Simulation summary

hybrid DFT (HSE06) predicts that Ga3P2Sb (space group Cm) has a cell volume V of 552.7 Å³ and a number of formula units Z of 4.
DFT (PBEsol) predicts that PbIn2HgCl4 (space group C2/m) has a cell volume V (Z = 2) of 448.8 Å³.
PET-OMAD-S (machine-learned potential) predicts that ScGaCu2O4 (space group P-3m1) has a cell volume V (8 atoms) of 93.94 Å³.
DFT (PBEsol) predicts that TiHfN2 (space group P4/mmm) has a cell volume V of 41.92 Å³ and a number of formula units Z of 1.
WC gives SiSeS (space group I2_12_12_1) a cell volume V of 281.8 Å³ and a number of atoms in the cell of 12.
DFT (r2SCAN) gives Cd2Pb3Se2Te3 (space group R3m) a cell volume V (hexagonal axes, Z = 3) of 896.4 Å³ and a volume per atom of 29.88 Å³.
DFT (r2SCAN) gives AgSrTeF (space group P4/nmm) a cell volume V (8 atoms) of 182.0 Å³.
r2SCAN+rVV10 gives TaSc3N4 (space group Cmmm) a cell volume V (Z = 2) of 175.2 Å³.